First-principles data

When CsScSe₂ (R3̄m) is calculated with r2SCAN+rVV10, the formation energy is -1.86 eV/atom.

When Fe3Al3Cr2O12 (R-3) is calculated with r2SCAN+U, the formation energy is -2.48 eV/atom.

When TiW3Al2C2 (P3m1) is calculated with PBEsol, the formation energy is -0.28 eV/atom.

We ran r2SCAN+rVV10 on Ag2HgSnSe4 (I-4) and found that its formation energy is -0.27 eV/atom.

When La3YSnSe3 (Pm-3m) is calculated with r2SCAN+rVV10, the formation energy is -1.83 eV/atom.

When Ti₂Nb₄HgZn (Pmmm) is calculated with r2SCAN, the formation energy is -0.01 eV/atom.

When WTaGe2Si2 (P4/mmm) is calculated with MACE-MPA-0 (machine-learned potential), the formation energy is -0.17 eV/atom.

We ran r2SCAN+rVV10 on K₂WCl₆ (I4/mmm) and found that its formation energy is -1.69 eV/atom. Experimentally, K2WCl6 (Fm-3m) has a formation enthalpy of -1359 kJ/mol (298 K, combustion calorimetry).

When CoSnO₃ (R3̄) is calculated with PBE, the formation energy is -1.15 eV/atom.

We ran r2SCAN+rVV10 on P₄O₇S (P1) and found that its formation energy is -1.71 eV/atom.

We ran r2SCAN on Na2ZrSnS4 (C2/c) and found that its formation energy is -1.38 eV/atom.

We ran r2SCAN on Li2Cd2Se3 (P42/nmc) and found that its formation energy is -1.01 eV/atom.